Formula	Space group	System	Functional	Result	experiment
Hf$_3$TaC$_4$(0001) surface	R$\bar{3}$m, no. 166	terminated by half a layer of Ta over C	r2SCAN	WF 3.58 eV	-
MgAl$_2$Se$_2$S$_2$	C2, no. 5	1:1 superlattice	PET-OMAD-S (machine-learned potential)	formation energy per atom -1.07 eV per atom	-
Ni$_2$GeO$_4$ (nickel orthogermanate)	Fd$\bar{3}$m, no. 227	-	HSE06	maximum absolute local magnetic moment on Ni (atomic-sphere integration) 1.71 μB; maximum absolute local magnetic moment on O (atomic-sphere integration) 0.10 μB	ordered moment 2.2 μB (spinel, for Ni, neutron diffraction)
Sc3Se4	R-3m	-	r2SCAN+rVV10	formation energy per atom -1.88 eV per atom	-
V5CrGe2	P-4m2	-	r2SCAN	elastic tensor component C$_{11}$ 308 GPa; elastic tensor component C$_{12}$ 108 GPa; elastic tensor component C$_{13}$ 93.2 GPa; elastic tensor component C$_{33}$ 366 GPa; elastic tensor component C$_{44}$ 85.3 GPa; elastic tensor component C$_{66}$ 86.0 GPa	-
Rb$_2$BeGeSe$_4$	Fddd, no. 70	-	r2SCAN+rVV10	distance between the nearest beryllium and selenium atoms 2.27 Å; distance between the nearest germanium and selenium atoms 2.34 Å; distance between the nearest rubidium and selenium atoms 3.58 Å	-
NiAl$_2$(100) surface	I4/mmm, no. 139	film thickness 4.0 Å	HSE03	WF 4.39 eV	-
SrPdAl	P4/nmm, no. 129	-	r2SCAN	formation energy per atom -0.65 eV per atom	-